Simulation summary

Task: estimate the r2SCAN+rVV10 result for orthorhombic CdCsLaTe3 in Cmcm.
Answer: electron band mass 0.71 m₀

Task: estimate the r2SCAN+U result for triclinic MgNb4O12V in P1.
Answer: electron band mass 2.60 m₀

Task: estimate the PBEsol result for K2PdS2 in Cmc21.
Answer: electron band mass 0.74 m₀

Task: estimate the r2SCAN result for matlockite-type ClNdO.
Answer: electron band mass 0.52 m₀

Q: What does r2SCAN+U give for trigonal O9Sr3Ta2V in P-3m1?
A: The electron band mass is 0.79 m₀.

Q: What does HSE06 give for monoclinic AgAuRb2Se2 in C2/m?
A: The electron band mass is 0.35 m₀.

Q: What does r2SCAN give for rhombohedral MgO6Ti2Zn in R3?
A: The electron band mass is 3.90 m₀.

Task: estimate the r2SCAN+rVV10 result for monoclinic HoLa2S6Tl3 in C2/m.
Answer: electron band mass 0.96 m₀

Task: estimate the r2SCAN+rVV10 result for tetragonal Cl5Cs2FSi in I4mm.
Answer: electron band mass 0.67 m₀

Task: estimate the r2SCAN result for rhombohedral CsO2Tl in R3m.
Answer: electron band mass 0.33 m₀

Q: What does r2SCAN give for tetragonal BrCl5MnTl2 in I4mm?
A: The electron band mass is 0.73 m₀.

Task: estimate the r2SCAN+rVV10 result for monoclinic I6Na3Y in C2.
Answer: electron band mass 1.60 m₀

Q: What does TASK give for orthorhombic Ga2SeTe2 in Imm2 (+1.5% uniaxial deformation along [100]) (remark: doubtful)?
A: The electron band mass is 0.22 m₀.

Q: What does PBEsol give for orthorhombic GePd3Si2Ti3 in Imm2 (remark: doubtful)?
A: The electron band mass is 1.12 m₀.

Task: estimate the TASK result for monoclinic ordered AlP0.6As0.4 in C2 (remark: doubtful).
Answer: electron band mass 0.31 m₀

Q: What does PBEsol+U give for triclinic Al2S2SeTeZn in P1 (in the ZnGa2S2TeSe lattice)?
A: The electron band mass is 0.30 m₀.

Q: What does r2SCAN give for Ga3BN4 in Cm?
A: The electron band mass is 0.29 m₀.

Task: estimate the rev-vdW-DF2 result for triclinic O8Pb5Sn in P-1.
Answer: electron band mass 1.17 m₀

Task: estimate the r2SCAN result for Ca2YW2O8(AsO4) in I41/a.
Answer: electron band mass 2.90 m₀

Q: What does r2SCAN+U give for triclinic Ca2MoO6Ti in P-1?
A: The electron band mass is 2.80 m₀.

Task: estimate the r2SCAN+D3(BJ)-ATM result for cubic AlBr6Cs2Na in Fm-3m.
Answer: electron band mass 0.37 m₀

Task: estimate the r2SCAN+U result for MnGa2TeO8 in Cmmm.
Answer: electron band mass 5.30 m₀

Q: What does r2SCAN+rVV10 give for monoclinic FHgO4Tc in C2/m?
A: The electron band mass is 1.70 m₀.

Q: What does r2SCAN give for cubic C3Dy2O9 in I213?
A: The electron band mass is 5.20 m₀.